{"formula": "AlLuZnSe₄", "sg": "I4̄, #82", "xc": "GGA-PBEsol", "volume of the conventional unit cell [Å³]": 369.4, "number of atoms in the cell": 14}
{"formula": "Al₃PAsSb", "sg": "Cm, #8", "xc": "PET-OMat-S+D3(BJ) (machine-learned potential)", "volume of the conventional unit cell [Å³]": 570.2, "number of formula units Z": 4}
{"formula": "Ba8Au2In3", "sg": "Cmmm", "xc": "r²SCAN", "volume of the conventional unit cell (Z = 2) [Å³]": 1082}
{"formula": "ilmenite-type SnZnO₃", "sg": "R3̄, #148", "xc": "rev-vdW-DF2", "volume of the conventional unit cell (hexagonal axes) [Å³]": 348.9, "number of atoms in the cell": 30}
{"formula": "NiBiIn4", "sg": "P4/mmm", "xc": "BEEF-vdW", "volume of the conventional unit cell [Å³]": 163.8, "number of formula units Z": 1}
{"formula": "GaInAsP", "sg": "Pmm2, #25", "xc": "PET-OMAD-S (machine-learned potential)", "volume of the conventional unit cell [Å³]": 96.00, "number of formula units Z": 1}
{"formula": "Hg₂GeSiAs₄", "sg": "I4̄, #82", "xc": "r2SCAN+rVV10", "volume of the conventional unit cell [Å³]": 391.2, "number of formula units Z": 2}
{"formula": "hcp Cu", "xc": "GGA-PBEsol", "volume of the conventional unit cell (2 atoms) [Å³]": 22.65}
{"formula": "SnInPtCa", "sg": "Amm2, #38", "xc": "r²SCAN", "volume of the conventional unit cell (16 atoms) [Å³]": 362.4}
{"formula": "Ti₆O", "sg": "P3̄1c, #163", "xc": "SevenNet-0 (machine-learned potential)", "volume of the conventional unit cell (Z = 2) [Å³]": 214.3, "volume per atom [Å³]": 15.31}
{"formula": "Li3Mg2SbS6", "sg": "C2/m", "xc": "r²SCAN", "volume of the conventional unit cell [Å³]": 431.0, "number of formula units Z": 2}
{"formula": "BiCaSe₂Br", "sg": "C2/m, #12", "xc": "r²SCAN", "volume of the conventional unit cell [Å³]": 614.0, "number of formula units Z": 4}
{"formula": "Sn₂Cu₄LuLa₃", "sg": "Amm2, #38", "xc": "PET-OMat-S (machine-learned potential)", "volume of the conventional unit cell (Z = 2) [Å³]": 464.4, "volume per atom [Å³]": 23.22}
{"formula": "Au₂MgP", "sg": "Cmcm, #63", "xc": "MACE-MPA-0 (machine-learned potential)", "remark": "doubtful: it relaxed to a cell whose proportions differ from the given one's by over 8%", "volume of the conventional unit cell (16 atoms) [Å³]": 305.5}
{"formula": "GaIn₂P₃", "sg": "Cm, #8", "xc": "LDA", "volume of the conventional unit cell (Z = 2) [Å³]": 276.7, "volume per atom [Å³]": 23.06}
{"formula": "GaCu₃Ca₂Ge₄", "sg": "P4̄m2, #115", "xc": "r²SCAN", "volume of the conventional unit cell [Å³]": 176.6, "number of formula units Z": 1}
{"formula": "AlNaO₂", "sg": "P6₃/mmc, #194", "xc": "MS-PBEl", "volume of the conventional unit cell [Å³]": 91.10, "number of formula units Z": 2}
{"formula": "L12 Ni₃Si", "xc": "WC", "volume of the conventional unit cell (Z = 1) [Å³]": 41.95}
{"formula": "V₃GaO₈", "sg": "Cm, #8", "xc": "r2SCAN+U+rVV10", "volume of the conventional unit cell (24 atoms) [Å³]": 270.7}
{"formula": "SnGe", "sg": "F4̄3m, #216", "xc": "SCAN", "volume of the conventional unit cell [Å³]": 230.5, "number of formula units Z": 4}
{"formula": "CuAu-ordered Ga₂SbAs", "xc": "SCAN", "volume of the conventional unit cell [Å³]": 102.9, "number of formula units Z": 1}
{"formula": "cubic double perovskite TaAlSr₂O₆", "xc": "LDA", "volume of the conventional unit cell (40 atoms) [Å³]": 455.8}
{"formula": "Ti₂MnLi₃S₆", "sg": "C2/m, #12", "xc": "r²SCAN", "volume of the conventional unit cell (Z = 2) [Å³]": 398.4}
{"formula": "TiAl3-type Ga₃Nb", "xc": "GGA-PBEsol", "volume of the conventional unit cell (8 atoms) [Å³]": 123.6}